formula  symmetry  functional  largest atom-resolved magnetic moment [μB]  μ0M [T]  E(lowest non-FM order) − E(FM) [meV per magnetic atom]
Rb2MnBr6  Fm-3m  r2SCAN+rVV10  3.17  0.00  -6
Mn5MgAs4  Ima2  DFT (r2SCAN)  4.07  0.00  -443